orthorhombic Ba3Ag9In2 (Immm) by r²SCAN => per-atom electron population of the occupied Ba(5p) states 6.0, band center ε_5p − EF of occupied Ba states -13.89 eV, per-atom electron population of the occupied Ag(4d) states 9.9, band center ε_4d − EF of occupied Ag states -4.83 eV, per-atom electron population of the occupied In(5s) states 1.6, band center ε_5s − EF of occupied In states -5.31 eV
trigonal TiSi3C4 (P3m1), at a pressure of 2.5 GPa by HSE06 => computed lowest direct band-gap energy E_dir 2.171 eV
monoclinic barium hexachloroplatinate(IV) (C2/c), chlorine self-interstitial by HSE06 => (+/0) defect level above the top of the valence band 1.83 eV, (+/0) defect level below the bottom of the conduction band 1.27 eV, (0/-) defect level above the top of the valence band 2.19 eV, (0/-) defect level below the bottom of the conduction band 0.91 eV
BaZr0.238Sn0.762O3 (Pm-3m), random alloy by r²SCAN => mean nearest-neighbour Zr–O distance 2.09 Å, mean nearest-neighbour Sn–O distance 2.07 Å